First-principles data

UP₂O₇ [P1] / r²SCAN+U / energy separation to the next valence band of the same spin: 0.07 eV / absolute VBM↑–VBM↓ separation: 0.09 eV
ZrSn2Se6 [R-3m] / r²SCAN+rVV10 / net spin moment: 0.00 μB per atom
Ga₂In₂BAs₅ (11-20) [R3m], 4.0 Å slab / r²SCAN / CBM depth below vacuum: 3.68 eV
GaAlP2S8 [P222] / r²SCAN+rVV10 / V/N: 25.2 Å³ per atom
P in place of As at the interface of TiN(001) on In0.5Ga0.5As(001), 1.44×10¹⁴ per cm² / HSE06 (remark: an idealized interface; the same calculation in r2SCAN failed its lab check on Si and Ge) / interface segregation energy with respect to a bulk-like site in In₀.₅Ga₀.₅As: -0.10 eV
C₄₆H₂₆Br₆N₈O₁₂ [P-1] / SOGGA (remark: doubtful) / hole conductivity effective mass (directional harmonic mean): 7.941 m0
In₃Ca₄Ge [Pmm2] / r²SCAN / unscreened Drude plasma energy: 3.37 eV / smallest principal value of unscreened ħω_p: 1.42 eV / lowest plasmon excitation energy: 11.46 eV / solar absorptance at zero transmittance: 47 % / luminous transmittance T_lum for a 10 nm thin film: 28 % / spectral width of the hyperbolic regime: 0.73 eV
Co₃WTi₄ [P4/mmm] / rVV10 / V/N: 14.1 Å³ per atom
WSi [P4/nmm] / r²SCAN (remark: metallic, and in good metals electrons carry most of the heat) / electronic thermal conductivity κe at room temperature estimated using the Wiedemann-Franz law: 48 W/mK / bulk-to-shear modulus ratio: 1.41 / longitudinal wave velocity: 6.30 km s⁻¹ / transverse speed of sound: 3.80 km s⁻¹ / average acoustic velocity: 4.20 km s⁻¹ / ΘD: 520 K / minimum lattice contribution to the thermal conductivity: 1.3 W/mK
Be2Ge2As3P [C2], P on As's site, site 4c at 0.25 0.24 0.22, in the growth that favours it most / r²SCAN with HSE06 band edges / formation energy with the Fermi level at midgap: 0.04 eV
PdRh₂Sc₆ [Fmmm] / r²SCAN / ρλ along the worst axis: 24.7 ×10⁻¹⁶ Ω m² / current spin polarization: -12 %
Co₁₇Sc₂C₂ [C2/m] / r²SCAN / net spin moment: 1.37 μB per atom
La2Fe2Al [P4/mbm] / r²SCAN / main component Vzz of the EFG tensor at Al: 1.22 ×10²¹ V/m² / EFG asymmetry parameter η at the Al site: 0.00 / magnitude of CQ(Al): 4.32 MHz / max. NQR freq. (Al): 1.30 MHz
SnBa₂ (101) [Pnma], outermost layer BaSn, subsurface Ba / r²SCAN / energy of occupied surface states above the valence band maximum: 0.11 eV / mean tensile surface stress (τ11 + τ22)/2: 0.1 N/m
Ca₃Ba₂Si₂N₆ [C2/m] / r²SCAN+U ΔSCF, scaled to measurement / est. first 4f-to-5d transition energy of Ce(III) in absorption: 1.86 eV
SnZrMoS6 [P3m1] / HSEsol+SOC / calculated energy gap: 0.00 eV